Compound; Symmetry; experiment; Functional; Result
monoclinic yttrium niobate (YNbO4); -; -; PBEsol, harmonic, at constant volume; harmonic heat capacity at 298 K by PBEsol 114.0 J/(mol K)
TaSbAs; C2/m; -; PET-OMAD, quasi-harmonic to first order, at constant pressure (on a structure that the potential relaxed and DFT didn't); heat capacity at constant pressure at 300 K by a learned potential 72.0 J/(mol K)
strontium perchlorate (Sr(ClO4)2); C2/m; Sr(ClO4)2 (phase not stated): standard entropy = 247.7 J/(mol K); r²SCAN, harmonic; "ratio of the lowest phonon gap's upper edge to its lower (1 if there is no gap) by r2SCAN 2.16; zero-point energy by r2SCAN 90.8 meV per atom; vibrational entropy at 298 K by r2SCAN 232 J/(mol K); harmonic heat capacity at 298 K by r2SCAN 178 J/(mol K)"
KSmO₂; R3̄m; -; PBEsol, quasi-harmonic to first order, at constant pressure; heat capacity at constant pressure at 300 K by PBEsol 89.6 J/(mol K)